formula & space group & functional & result \\
\hline
Hf$_2$Nb$_2$Zn intermetallic & I4/mmm, #139 & r²SCAN & imaginary dielectric function ε$_2$ (interband only) at 0.5 eV 52; imaginary dielectric function ε$_2$ (interband only) at 0.75 eV 47; imaginary dielectric function ε$_2$ (interband only) at 1 eV 32; imaginary dielectric function ε$_2$ (interband only) at 1.25 eV 24; imaginary dielectric function ε$_2$ (interband only) at 1.5 eV 22; imaginary dielectric function ε$_2$ (interband only) at 2 eV 23 \\
zirconium iridium phosphide Zr$_2$IrP & P2$_1$/m, #11 & r²SCAN & imaginary dielectric function ε$_2$ (interband only) at 0.5 eV 65; imaginary dielectric function ε$_2$ (interband only) at 0.75 eV 35; imaginary dielectric function ε$_2$ (interband only) at 1 eV 21; imaginary dielectric function ε$_2$ (interband only) at 1.25 eV 21; imaginary dielectric function ε$_2$ (interband only) at 1.5 eV 23; imaginary dielectric function ε$_2$ (interband only) at 2 eV 17 \\
PaCo3P & I4mm & r²SCAN & imaginary dielectric function ε$_2$ (interband only) at 0.5 eV 49; imaginary dielectric function ε$_2$ (interband only) at 0.75 eV 44; imaginary dielectric function ε$_2$ (interband only) at 1 eV 40; imaginary dielectric function ε$_2$ (interband only) at 1.25 eV 40; imaginary dielectric function ε$_2$ (interband only) at 1.5 eV 31; imaginary dielectric function ε$_2$ (interband only) at 2 eV 33 \\
Ba$_2$Sn$_2$Bi intermetallic & Cmmm, #65 & r2SCAN+rVV10 & imaginary dielectric function ε$_2$ (interband only) at 0.5 eV 23; imaginary dielectric function ε$_2$ (interband only) at 0.75 eV 16; imaginary dielectric function ε$_2$ (interband only) at 1 eV 16; imaginary dielectric function ε$_2$ (interband only) at 1.25 eV 17; imaginary dielectric function ε$_2$ (interband only) at 1.5 eV 15; imaginary dielectric function ε$_2$ (interband only) at 2 eV 16 \\
magnesium iron ruthenium phosphide MgFeRuP$_2$ & I$\bar{4}$m2, #119 & r²SCAN & imaginary dielectric function ε$_2$ (interband only) at 3 eV 11; imaginary dielectric function ε$_2$ (interband only) at 5 eV 11 \\
Mg$_6$NiAu$_5$ intermetallic & Cmmm, #65 & r²SCAN & imaginary dielectric function ε$_2$ (interband only) at 0.5 eV 29; imaginary dielectric function ε$_2$ (interband only) at 0.75 eV 26; imaginary dielectric function ε$_2$ (interband only) at 1 eV 27; imaginary dielectric function ε$_2$ (interband only) at 1.25 eV 30; imaginary dielectric function ε$_2$ (interband only) at 1.5 eV 27; imaginary dielectric function ε$_2$ (interband only) at 2 eV 18 \\
MgZrPdAu intermetallic & F$\bar{4}$3m, #216 & r²SCAN & imaginary dielectric function ε$_2$ (interband only) at 0.5 eV 88; imaginary dielectric function ε$_2$ (interband only) at 0.75 eV 32; imaginary dielectric function ε$_2$ (interband only) at 1 eV 16; imaginary dielectric function ε$_2$ (interband only) at 1.25 eV 12; imaginary dielectric function ε$_2$ (interband only) at 1.5 eV 8.5; imaginary dielectric function ε$_2$ (interband only) at 2 eV 9.1 \\
YPd$_5$Sn$_2$ intermetallic & Immm, #71 & r²SCAN & imaginary dielectric function ε$_2$ (interband only) at 3 eV 14; imaginary dielectric function ε$_2$ (interband only) at 5 eV 7.1 \\
calcium copper germanide Ca$_3$CuGe$_3$ & C2/m, #12 & r²SCAN & imaginary dielectric function ε$_2$ (interband only) at 3 eV 15; imaginary dielectric function ε$_2$ (interband only) at 5 eV 6.8 \\
Sr3Zn2In4 & C2/m & r²SCAN & imaginary dielectric function ε$_2$ (interband only) at 0.5 eV 42; imaginary dielectric function ε$_2$ (interband only) at 0.75 eV 31; imaginary dielectric function ε$_2$ (interband only) at 1 eV 25; imaginary dielectric function ε$_2$ (interband only) at 1.25 eV 29; imaginary dielectric function ε$_2$ (interband only) at 1.5 eV 24; imaginary dielectric function ε$_2$ (interband only) at 2 eV 18 \\
NbSi & P213 & r²SCAN & imaginary dielectric function ε$_2$ (interband only) at 0.5 eV 60; imaginary dielectric function ε$_2$ (interband only) at 0.75 eV 35; imaginary dielectric function ε$_2$ (interband only) at 1 eV 30; imaginary dielectric function ε$_2$ (interband only) at 1.25 eV 27; imaginary dielectric function ε$_2$ (interband only) at 1.5 eV 24; imaginary dielectric function ε$_2$ (interband only) at 2 eV 23 \\
NiIn$_6$ intermetallic & P4/mmm, #123 & r²SCAN & imaginary dielectric function ε$_2$ (interband only) at 3 eV 9.2; imaginary dielectric function ε$_2$ (interband only) at 5 eV 2.3 \\
yttrium indium silicide Y$_5$In$_2$Si$_2$ & Cmce, #64 & r²SCAN & imaginary dielectric function ε$_2$ (interband only) at 0.5 eV 65; imaginary dielectric function ε$_2$ (interband only) at 0.75 eV 34; imaginary dielectric function ε$_2$ (interband only) at 1 eV 24; imaginary dielectric function ε$_2$ (interband only) at 1.25 eV 20; imaginary dielectric function ε$_2$ (interband only) at 1.5 eV 17; imaginary dielectric function ε$_2$ (interband only) at 2 eV 14 \\
Ti$_2$PtAl intermetallic & F$\bar{4}$3m, #216 & r²SCAN & imaginary dielectric function ε$_2$ (interband only) at 3 eV 19; imaginary dielectric function ε$_2$ (interband only) at 5 eV 12 \\
TiMnFeSn intermetallic & F$\bar{4}$3m, #216 & r²SCAN & imaginary dielectric function ε$_2$ (interband only) at 0.5 eV 46; imaginary dielectric function ε$_2$ (interband only) at 0.75 eV 35; imaginary dielectric function ε$_2$ (interband only) at 1 eV 20; imaginary dielectric function ε$_2$ (interband only) at 1.25 eV 17; imaginary dielectric function ε$_2$ (interband only) at 1.5 eV 18; imaginary dielectric function ε$_2$ (interband only) at 2 eV 24 \\
YPd2Ga & P63/mmc & r²SCAN & imaginary dielectric function ε$_2$ (interband only) at 3 eV 8.6; imaginary dielectric function ε$_2$ (interband only) at 5 eV 7.2 \\
magnesium indium germanide MgIn$_2$Ge & P4/mmm, #123 & r²SCAN & imaginary dielectric function ε$_2$ (interband only) at 0.5 eV 69; imaginary dielectric function ε$_2$ (interband only) at 0.75 eV 70; imaginary dielectric function ε$_2$ (interband only) at 1 eV 65; imaginary dielectric function ε$_2$ (interband only) at 1.25 eV 38; imaginary dielectric function ε$_2$ (interband only) at 1.5 eV 26; imaginary dielectric function ε$_2$ (interband only) at 2 eV 21 \\
Cu$_8$Ag intermetallic & Immm, #71 & r²SCAN & imaginary dielectric function ε$_2$ (interband only) at 0.5 eV 26; imaginary dielectric function ε$_2$ (interband only) at 0.75 eV 5.7; imaginary dielectric function ε$_2$ (interband only) at 1 eV 2.2; imaginary dielectric function ε$_2$ (interband only) at 1.25 eV 1.1; imaginary dielectric function ε$_2$ (interband only) at 1.5 eV 0.75; imaginary dielectric function ε$_2$ (interband only) at 2 eV 7.2 \\
Mn2Te2Se & R-3m & r2SCAN+rVV10 & imaginary dielectric function ε$_2$ (interband only) at 0.5 eV 34; imaginary dielectric function ε$_2$ (interband only) at 0.75 eV 32; imaginary dielectric function ε$_2$ (interband only) at 1 eV 20; imaginary dielectric function ε$_2$ (interband only) at 1.25 eV 21; imaginary dielectric function ε$_2$ (interband only) at 1.5 eV 16; imaginary dielectric function ε$_2$ (interband only) at 2 eV 9.9 \\
MoFe$_2$ Laves phase & P6$_3$/mmc, #194 & r²SCAN & imaginary dielectric function ε$_2$ (interband only) at 3 eV 20; imaginary dielectric function ε$_2$ (interband only) at 5 eV 9.1 \\
Zr$_5$CBi$_3$ & P6$_3$/mcm, #193 & r²SCAN & imaginary dielectric function ε$_2$ (interband only) at 0.5 eV 58; imaginary dielectric function ε$_2$ (interband only) at 0.75 eV 43; imaginary dielectric function ε$_2$ (interband only) at 1 eV 28; imaginary dielectric function ε$_2$ (interband only) at 1.25 eV 29; imaginary dielectric function ε$_2$ (interband only) at 1.5 eV 23; imaginary dielectric function ε$_2$ (interband only) at 2 eV 22 \\
strontium yttrium selenide SrY$_2$Se$_3$ & P$\bar{3}$m1, #164 & r2SCAN+rVV10 & imaginary dielectric function ε$_2$ (interband only) at 0.5 eV 12; imaginary dielectric function ε$_2$ (interband only) at 0.75 eV 3.3; imaginary dielectric function ε$_2$ (interband only) at 1 eV 25; imaginary dielectric function ε$_2$ (interband only) at 1.25 eV 18; imaginary dielectric function ε$_2$ (interband only) at 1.5 eV 7.6; imaginary dielectric function ε$_2$ (interband only) at 2 eV 2.5 \\
Ba2Ni2Ga3 & C2/m & r²SCAN & imaginary dielectric function ε$_2$ (interband only) at 3 eV 11; imaginary dielectric function ε$_2$ (interband only) at 5 eV 6.6 \\
AgOs$_2$O$_2$Br$_6$ & Cm, #8 & r2SCAN+rVV10 & imaginary dielectric function ε$_2$ (interband only) at 3 eV 3.4; imaginary dielectric function ε$_2$ (interband only) at 5 eV 5.2 \\